Crystal, Space group, Theory, Result
SrCu3S2O2, Amm2, r²SCAN+D3(BJ)-ATM, conventional cell volume 272.7 Å³; number of atoms in the cell 16
TiRuRhCo, Pmmm, SevenNet-0 (machine-learned potential), conventional cell volume 53.97 Å³; number of atoms in the cell 4
HfGeO4, P-4m2, PBEsol, conventional cell volume (Z = 1) 62.29 Å³; volume per atom 10.38 Å³
La2ThV2N6, I4/mmm, PBEsol, conventional cell volume 291.3 Å³; number of formula units Z 2; volume per atom 13.24 Å³
Tl4Ni7(PO4)6, Cm, r²SCAN+U, conventional cell volume (82 atoms) 1002 Å³
half-Heusler TiNiSn, F-43m, PET-OMat-S (machine-learned potential), conventional cell volume (12 atoms) 210.2 Å³
HfGaSi, Imma, PBEsol, conventional cell volume (12 atoms) 190.2 Å³
rock-salt ScS, Fm-3m, PBE+SOC, conventional cell volume (Z = 4) 142.5 Å³; volume per atom 17.81 Å³
Au3Bi, I4/mmm, PBEsol, conventional cell volume 158.0 Å³; number of atoms in the cell 8; volume per atom 19.74 Å³
HfTi2C4, Immm, MACE-MPA-0 (machine-learned potential), conventional cell volume 132.3 Å³; number of atoms in the cell 14; volume per atom 9.447 Å³
SrNi12B6, R-3m, r2SCAN, conventional cell volume (hexagonal axes) 578.0 Å³; number of atoms in the cell 57; volume per atom 10.14 Å³
calcium metavanadate (CaV2O6), Pmn21, HSE06, conventional cell volume (18 atoms) 234.2 Å³; volume per atom 13.01 Å³
Ti2CN, R-3m, PBEsol, conventional cell volume (hexagonal axes) 115.1 Å³; number of atoms in the cell 12
potassium auride oxide (K3AuO), Pm-3m, LDA, conventional cell volume 129.9 Å³; number of formula units Z 1
Ga4NP2Sb, Pmm2, PET-MAD-S 1.6 (machine-learned potential), conventional cell volume (Z = 1) 156.0 Å³
NaCa6O6(O2), P21/c, r²SCAN+U, conventional cell volume (Z = 4) 808.8 Å³
NbZrCN, R3m, r2SCAN, "conventional cell volume (hexagonal axes, 12 atoms) 140.9 Å³"
AlInGa2P3As, Cm, GAM, conventional cell volume 366.3 Å³; number of formula units Z 2
Zr4CoAg, P4/mcc, r2SCAN, conventional cell volume 238.6 Å³; number of atoms in the cell 12
RuCu2, P-3m1, rSCAN, conventional cell volume 37.24 Å³; number of atoms in the cell 3; volume per atom 12.41 Å³
CsBiCl6, C2/c, PBE, conventional cell volume 1132 Å³; number of atoms in the cell 32
LiSrGaP2, I-4m2, PET-OMat-S (machine-learned potential), conventional cell volume (Z = 2) 200.5 Å³
Rb2CaVCl6, Fm-3m, r²SCAN+U+rVV10, conventional cell volume 1086 Å³; number of atoms in the cell 40
BaSrZnAl, R3m, r2SCAN, "conventional cell volume (hexagonal axes, 12 atoms) 462.5 Å³; volume per atom 38.54 Å³"
K2SeSO8, P1, MACE-MPA-0 (machine-learned potential), conventional cell volume (12 atoms) 211.3 Å³
UCo3, Pm-3m, r2SCAN, conventional cell volume 52.32 Å³; number of formula units Z 1; volume per atom 13.08 Å³
MgGa2SnN4, I-42m, r²SCAN+rVV10, conventional cell volume 199.8 Å³; number of formula units Z 2
Ca3MnBi2O9, P-3m1, HSE06, conventional cell volume (15 atoms) 205.6 Å³
Au5Ag4Zn, P4/mmm, SevenNet-0 (machine-learned potential), conventional cell volume 177.1 Å³; number of formula units Z 1
TiCoCuIn, F-43m, LAK, conventional cell volume (16 atoms) 239.6 Å³
SrPbHgO2Cl2, Cm, r2SCAN, conventional cell volume (14 atoms) 308.8 Å³; volume per atom 22.06 Å³
FeNiB2, Amm2, PBE, conventional cell volume 64.34 Å³; number of formula units Z 2